Simulation summary

crystal	symmetry	functional	remark	result
tetragonal W2Co9Ni	P4/mmm, No. 123	r²SCAN	-	volume of the conventional unit cell (Z = 1) 133.9 Å³
hexagonal Au5Si	P-62m, No. 189	HSE06	-	volume of the conventional unit cell 102.8 Å³; number of formula units Z 1
Hf2Ta2CN3	P3m1	SG4	-	volume of the conventional unit cell 88.13 Å³; number of formula units Z 1
orthorhombic Hf3NiPt2GaAl2	Amm2, No. 38	r²SCAN	-	volume of the conventional unit cell (18 atoms) 300.4 Å³
tetragonal Hf2NbGe	P4/mmm, No. 123	r²SCAN	-	volume of the conventional unit cell 75.66 Å³; number of formula units Z 1
trigonal WSeS	P-3m1, No. 164	r2SCAN+rVV10	-	volume of the conventional unit cell 116.3 Å³; number of atoms in the cell 6; volume per atom 19.38 Å³
orthorhombic Cu3SbTe4	Pmn2_1, No. 31	r2SCAN+rVV10	-	volume of the conventional unit cell 437.9 Å³; number of atoms in the cell 16
tetragonal TaGa	P4/mmm, No. 123	r²SCAN	-	volume of the conventional unit cell 32.58 Å³; number of formula units Z 1
SrBi2Ta2O9	Aea2	r²SCAN	-	volume of the conventional unit cell 780.6 Å³; number of formula units Z 4
Cr3Pb	Pm-3n	r²SCAN	doubtful	volume of the conventional unit cell 112.6 Å³; number of formula units Z 2
rhombohedral FeF3	R-3c	HSE06	not the ground state	volume of the conventional unit cell (hexagonal axes, Z = 6) 323.9 Å³
monoclinic BiNbO4	P2/c, No. 13	HSE06	-	volume of the conventional unit cell (12 atoms) 157.9 Å³
orthorhombic Pd3Pt2Cu3	Immm, No. 71	r²SCAN	-	volume of the conventional unit cell 221.6 Å³; number of atoms in the cell 16; volume per atom 13.85 Å³
monoclinic C5H12BrNO	P2_1/m, No. 11	r2SCAN+rVV10	-	volume of the conventional unit cell (40 atoms) 379.6 Å³
rhombohedral Au4SrAs2	R-3m, No. 166	r2SCAN+SOC	-	volume of the conventional unit cell (hexagonal axes, 21 atoms) 439.8 Å³
monoclinic Na2Ba2(O2)3	C2/m, No. 12	r²SCAN	-	volume of the conventional unit cell 305.4 Å³; number of formula units Z 2
rhombohedral Ti3C2O2	R-3m, No. 166	r²SCAN	-	volume of the conventional unit cell (hexagonal axes, 21 atoms) 227.8 Å³
cubic Ge5Si3	P-43m, No. 215	SOGGA	-	volume of the conventional unit cell 171.1 Å³; number of formula units Z 1
tetragonal Y3Ge2	P4/mbm, No. 127	r²SCAN	-	volume of the conventional unit cell (10 atoms) 244.9 Å³
cubic LaCu5	F-43m, No. 216	r2SCAN+SOC	-	volume of the conventional unit cell (24 atoms) 364.1 Å³
KRb5Br6	Cm	LDA	-	volume of the conventional unit cell 875.6 Å³; number of formula units Z 2; volume per atom 36.48 Å³
rhombohedral PbSi6C5Ge2	R3m, No. 160	GFN1-xTB (tight binding)	-	volume of the conventional unit cell (hexagonal axes, Z = 3) 649.1 Å³
tetragonal BeB2S4	I-4, No. 82	HSEsol	-	volume of the conventional unit cell 191.9 Å³; number of formula units Z 2
NaRh4Si3	P4/mmm	r²SCAN	-	volume of the conventional unit cell 123.7 Å³; number of atoms in the cell 8